First-principles data

* MgCu3Al2 intermetallic (P4/mmm, #123): r2SCAN states at the Fermi level 0.23 per eV per atom